DFT results

Pd5PtCu4 (P4/mmm)
functional: r²SCAN
energy above the convex hull: 21 meV per atom
crystal binding energy relative to isolated atoms: 4.27 eV atom⁻¹
density of states at the Fermi level: 0.79 per eV per atom
bare electronic specific heat coefficient γ: 18.7 mJ/(mol K²)
ρ_calc: 11.96 g/cm3
heat of formation with spin-orbit effects included: -0.096 eV atom⁻¹

HfSiS (P4/nmm, no. 129)
functional: r²SCAN
constant-volume heat capacity at 50 K: 10.8 J/(mol K)
constant-volume heat capacity at 100 K: 32.1 J/(mol K)
constant-volume heat capacity at 200 K: 57.0 J/(mol K)
constant-volume heat capacity at 298 K: 65.7 J/(mol K)
constant-volume heat capacity at 600 K: 72.3 J/(mol K)
constant-volume heat capacity at 1000 K: 73.8 J/(mol K)

CuPt-ordered In₂AsSb (R3m, no. 160)
functional: PET-OMAD-S (machine-learned potential)
lowest ω_opt(Γ) (< 0 if imaginary): 39.38 cm^-1
direction-averaged CLTE at 300 K: 4.414 ppm/K
linear thermal expansion coefficient perpendicular to the c axis at 300 K: 3.913 ppm/K
c-axis coefficient of thermal expansion (CTE) at 300 K: 5.415 ppm/K
average Grüneisen parameter at 300 K: 0.470
C_p(300 K): 96.24 J/(mol K)

Rb3MnH5 (I4/mcm)
functional: r²SCAN
vibrational entropy at 50 K: 50.4 J/(mol K)
vibrational entropy at 100 K: 109.8 J/(mol K)
vibrational entropy at 200 K: 190.8 J/(mol K)
vibrational entropy at 298 K: 250.2 J/(mol K)
vibrational entropy at 600 K: 374.4 J/(mol K)
vibrational entropy at 1000 K: 478.8 J/(mol K)

type-I clathrate Si
functional: r²SCAN
constant-volume heat capacity at 50 K: 2.2 J/(mol K)
constant-volume heat capacity at 100 K: 7.5 J/(mol K)
constant-volume heat capacity at 200 K: 15.9 J/(mol K)
constant-volume heat capacity at 298 K: 20.0 J/(mol K)
constant-volume heat capacity at 600 K: 23.5 J/(mol K)
constant-volume heat capacity at 1000 K: 24.4 J/(mol K)
measured: Si (diamond, Fd-3m): heat capacity = 20 J/(mol K) (300 K)

TiAl2 (Cmmm)
functional: PBEsol+DMFT
electronic specific heat coefficient C_el/T: 3.153 mJ/(mol K²)

Ca₂Zn₄GaGe₃ (P4̄m2, no. 115)
functional: r²SCAN
energy above the convex hull: 2 meV per atom
crystal binding energy relative to isolated atoms: 2.86 eV atom⁻¹
density of states at the Fermi level: 0.18 per eV per atom
bare electronic specific heat coefficient γ: 4.3 mJ/(mol K²)
ρ_calc: 5.53 g/cm3

AgPd3Se6 (P21/m)
functional: r²SCAN
energy above the convex hull: 62 meV per atom
crystal binding energy relative to isolated atoms: 3.28 eV atom⁻¹
density of states at the Fermi level: 0.25 per eV per atom
bare electronic specific heat coefficient γ: 5.8 mJ/(mol K²)
ρ_calc: 6.70 g/cm3

Fr2U3S6 (C2/m)
functional: r²SCAN+rVV10
energy above the convex hull: 0.0 meV per atom
density of states at the Fermi level: 0.34 per eV per atom
bare electronic specific heat coefficient γ: 8.7 mJ/(mol K²)
ρ_calc: 6.15 g/cm3
heat of formation with spin-orbit effects included: -1.750 eV atom⁻¹

γ′-NbCo₃
functional: PBEsol+DMFT
electronic specific heat coefficient C_el/T: 12.476 mJ/(mol K²)

Ba₂Zr₃O₈ (C2/m, no. 12)
functional: r²SCAN
vibrational entropy at 50 K: 26 J/(mol K)
vibrational entropy at 100 K: 82 J/(mol K)
vibrational entropy at 200 K: 196 J/(mol K)
vibrational entropy at 298 K: 291 J/(mol K)
vibrational entropy at 600 K: 493 J/(mol K)
vibrational entropy at 1000 K: 651 J/(mol K)

Sr₃CoScO₆ (R3̄c, no. 167)
functional: r²SCAN+U
vibrational entropy at 50 K: 10 J/(mol K)
vibrational entropy at 100 K: 48 J/(mol K)
vibrational entropy at 200 K: 141 J/(mol K)
vibrational entropy at 298 K: 221 J/(mol K)
vibrational entropy at 600 K: 390 J/(mol K)
vibrational entropy at 1000 K: 526 J/(mol K)

MgMnNiRh (F4̄3m, no. 216)
functional: r²SCAN
energy above the convex hull: 39 meV per atom
crystal binding energy relative to isolated atoms: 4.10 eV atom⁻¹
density of states at the Fermi level: 0.38 per eV per atom
bare electronic specific heat coefficient γ: 3.56 mJ/(mol K²)
ρ_calc: 7.34 g/cm3

YWMnSi2 (I-4m2)
functional: r²SCAN
energy above the convex hull: 56 meV per atom
crystal binding energy relative to isolated atoms: 5.43 eV atom⁻¹
density of states at the Fermi level: 0.55 per eV per atom
bare electronic specific heat coefficient γ: 6.50 mJ/(mol K²)
ρ_calc: 7.48 g/cm3
heat of formation with spin-orbit effects included: -0.496 eV atom⁻¹

Ti₂VIr₃ (Pmmm, no. 47)
functional: r²SCAN
energy above the convex hull: 70 meV per atom
crystal binding energy relative to isolated atoms: 6.69 eV atom⁻¹
density of states at the Fermi level: 0.82 per eV per atom
bare electronic specific heat coefficient γ: 11.58 mJ/(mol K²)
ρ_calc: 13.79 g/cm3
heat of formation with spin-orbit effects included: -0.783 eV atom⁻¹

CaLa₂Ni₄In₂ (C2/m, no. 12)
functional: r²SCAN
energy above the convex hull: 93 meV per atom
crystal binding energy relative to isolated atoms: 4.04 eV atom⁻¹
density of states at the Fermi level: 0.69 per eV per atom
bare electronic specific heat coefficient γ: 14.67 mJ/(mol K²)
ρ_calc: 6.81 g/cm3

Sc6Ag5Sn (Immm)
functional: r²SCAN
energy above the convex hull: 31 meV per atom
crystal binding energy relative to isolated atoms: 3.83 eV atom⁻¹
density of states at the Fermi level: 0.71 per eV per atom
bare electronic specific heat coefficient γ: 20.0 mJ/(mol K²)
ρ_calc: 6.30 g/cm3
heat of formation with spin-orbit effects included: -0.350 eV atom⁻¹

amorphous cobalt-iron-aluminum-niobium (50 at.% Co, 21 at.% Fe, 17 at.% Al and 12 at.% Nb)
functional: r²SCAN
remark: a learned potential made the glass; some cells are partly ordered
S_vib at T = 300 K: 3.52 k_B per atom
E_ZPE: 38.0 meV per atom

NiIr₂Ge₄ (C2/m, no. 12)
functional: r²SCAN
energy above the convex hull: 66 meV per atom
crystal binding energy relative to isolated atoms: 5.16 eV atom⁻¹
density of states at the Fermi level: 0.31 per eV per atom
bare electronic specific heat coefficient γ: 5.18 mJ/(mol K²)
ρ_calc: 10.51 g/cm3
heat of formation with spin-orbit effects included: -0.231 eV atom⁻¹

spinel Co₃Se₄ (Fd3̄m, no. 227)
functional: r²SCAN
constant-volume heat capacity at 50 K: 32.9 J/(mol K)
constant-volume heat capacity at 100 K: 95.2 J/(mol K)
constant-volume heat capacity at 200 K: 146.3 J/(mol K)
constant-volume heat capacity at 298 K: 161.0 J/(mol K)
constant-volume heat capacity at 600 K: 170.8 J/(mol K)
constant-volume heat capacity at 1000 K: 173.6 J/(mol K)

Sc₂Rh₃In₂ (R3̄m, no. 166)
functional: PBEsol+DMFT
electronic specific heat coefficient C_el/T: 7.812 mJ/(mol K²)

BaCoIrGe₂ (I4̄m2, no. 119)
functional: r²SCAN
energy above the convex hull: 40 meV per atom
crystal binding energy relative to isolated atoms: 4.83 eV atom⁻¹
density of states at the Fermi level: 0.26 per eV per atom
bare electronic specific heat coefficient γ: 3.05 mJ/(mol K²)
ρ_calc: 8.59 g/cm3
heat of formation with spin-orbit effects included: -0.492 eV atom⁻¹

La₆C₂NSe₃ (C2/m, no. 12)
functional: r²SCAN
energy above the convex hull: 28 meV per atom
crystal binding energy relative to isolated atoms: 5.73 eV atom⁻¹
density of states at the Fermi level: 0.23 per eV per atom
bare electronic specific heat coefficient γ: 6.5 mJ/(mol K²)
ρ_calc: 6.33 g/cm3

MgIr₅ (R32, no. 155)
functional: r²SCAN
energy above the convex hull: 95 meV per atom
crystal binding energy relative to isolated atoms: 6.32 eV atom⁻¹
density of states at the Fermi level: 1.17 per eV per atom
bare electronic specific heat coefficient γ: 16.56 mJ/(mol K²)
ρ_calc: 19.01 g/cm3
heat of formation with spin-orbit effects included: -0.105 eV atom⁻¹

Nb3RhN (Cmcm)
functional: r²SCAN
energy above the convex hull: 74 meV per atom
crystal binding energy relative to isolated atoms: 6.64 eV atom⁻¹
density of states at the Fermi level: 0.76 per eV per atom
bare electronic specific heat coefficient γ: 9.00 mJ/(mol K²)
ρ_calc: 9.00 g/cm3

Ba₂SiSe₂S₂ (P2₁/m, no. 11)
functional: r²SCAN+rVV10
constant-volume heat capacity at 50 K: 68.6 J/(mol K)
constant-volume heat capacity at 100 K: 114.1 J/(mol K)
constant-volume heat capacity at 200 K: 147.7 J/(mol K)
constant-volume heat capacity at 298 K: 160.3 J/(mol K)
constant-volume heat capacity at 600 K: 170.8 J/(mol K)
constant-volume heat capacity at 1000 K: 172.9 J/(mol K)

MnCrSb₂O₈ (Cmmm, no. 65)
functional: r²SCAN+U
constant-volume heat capacity at 50 K: 18 J/(mol K)
constant-volume heat capacity at 100 K: 71 J/(mol K)
constant-volume heat capacity at 200 K: 162 J/(mol K)
constant-volume heat capacity at 298 K: 215 J/(mol K)
constant-volume heat capacity at 600 K: 272 J/(mol K)
constant-volume heat capacity at 1000 K: 289 J/(mol K)

RbCuCl₃ (C2/c, no. 15)
functional: r²SCAN+rVV10
vibrational entropy at 50 K: 33.5 J/(mol K)
vibrational entropy at 100 K: 82.5 J/(mol K)
vibrational entropy at 200 K: 153.0 J/(mol K)
vibrational entropy at 298 K: 199.5 J/(mol K)
vibrational entropy at 600 K: 284.5 J/(mol K)
vibrational entropy at 1000 K: 347.5 J/(mol K)

Zr₂Ti₄In₃N₃ (C2/c, no. 15)
functional: r²SCAN
energy above the convex hull: 17 meV per atom
crystal binding energy relative to isolated atoms: 5.50 eV atom⁻¹
density of states at the Fermi level: 0.47 per eV per atom
bare electronic specific heat coefficient γ: 13.2 mJ/(mol K²)
ρ_calc: 6.87 g/cm3

NiCo2Se6 (C2/m)
functional: r²SCAN+rVV10
energy above the convex hull: 58 meV per atom
crystal binding energy relative to isolated atoms: 3.75 eV atom⁻¹
density of states at the Fermi level: 0.42 per eV per atom
bare electronic specific heat coefficient γ: 9.00 mJ/(mol K²)
ρ_calc: 6.34 g/cm3

Sc₂CoIn (P4/mmm, no. 123), -1.5% biaxial strain parallel to (100)
functional: PBEsol+DMFT
electronic specific heat coefficient C_el/T: 12.532 mJ/(mol K²)

ZrRhZn₄ (F4̄3m, no. 216)
functional: r²SCAN
energy above the convex hull: 62 meV per atom
crystal binding energy relative to isolated atoms: 3.21 eV atom⁻¹
density of states at the Fermi level: 1.00 per eV per atom
bare electronic specific heat coefficient γ: 14.22 mJ/(mol K²)
ρ_calc: 8.61 g/cm3